Simulation summary

Li₂ScNpO₆ (lithium scandium neptunium oxide) (space group R3) / r2SCAN / ab-plane hole mass: 2.5 mₑ / effective mass of holes in the c direction: 2.4 mₑ